SrIrAl3 (space group Imma)
functional: r2SCAN meta-GGA
electronic density of states N(E_F) with SO coupling: 0.27 per eV per atom

La2YAu (space group Imm2)
functional: r2SCAN meta-GGA
electronic density of states N(E_F) with SO coupling: 1.09 per eV per atom

GaIrNiZr (space group I-4m2)
functional: r2SCAN meta-GGA
electronic density of states N(E_F) with SO coupling: 0.37 per eV per atom

PuFeCsS3 (space group P21/m)
functional: r²SCAN+rVV10
electronic density of states N(E_F) with SO coupling: 0.16 per eV per atom

Ce3SbSe2 (space group P-3m1)
functional: r²SCAN+rVV10
electronic density of states N(E_F) with SO coupling: 0.61 per eV per atom

Sc2HfSe4 (space group C2/m)
functional: r2SCAN meta-GGA
electronic density of states N(E_F) with SO coupling: 0.20 per eV per atom

AlCrTa6 (space group Pm-3)
functional: r2SCAN meta-GGA
electronic density of states N(E_F) with SO coupling: 0.74 per eV per atom
E_coh with spin-orbit coupling: 6.59 eV atom⁻¹

TiHf2MgN4 (space group Imma)
functional: r2SCAN meta-GGA
electronic density of states N(E_F) with SO coupling: 0.27 per eV per atom
E_coh with spin-orbit coupling: 6.46 eV atom⁻¹

Pt5Mg4Sc (space group P4/mmm)
functional: r2SCAN meta-GGA
electronic density of states N(E_F) with SO coupling: 0.26 per eV per atom
E_coh with spin-orbit coupling: 4.61 eV atom⁻¹

Pt3Nb5 (space group Cmmm)
functional: r2SCAN meta-GGA
electronic density of states N(E_F) with SO coupling: 0.69 per eV per atom
E_coh with spin-orbit coupling: 6.40 eV atom⁻¹

CuPt3La2Si4 (space group P-4m2)
functional: r2SCAN meta-GGA
electronic density of states N(E_F) with SO coupling: 0.41 per eV per atom
E_coh with spin-orbit coupling: 5.62 eV atom⁻¹

Ag2ZnSnTe3S (space group Cm)
functional: r²SCAN+rVV10
electronic density of states N(E_F) with SO coupling: 0.003 per eV per atom

Ni15TaSb4 (space group P4/mmm)
functional: r2SCAN meta-GGA
electronic density of states N(E_F) with SO coupling: 0.69 per eV per atom

Sn2Rh5Y (space group Immm)
functional: r2SCAN meta-GGA
electronic density of states N(E_F) with SO coupling: 0.86 per eV per atom

NbW (space group Cmmm)
functional: r2SCAN meta-GGA
electronic density of states N(E_F) with SO coupling: 0.60 per eV per atom
E_coh with spin-orbit coupling: 7.01 eV atom⁻¹

ordered LaSb0.5As0.5 (space group R-3m)
functional: r²SCAN+rVV10
electronic density of states N(E_F) with SO coupling: 0.08 per eV per atom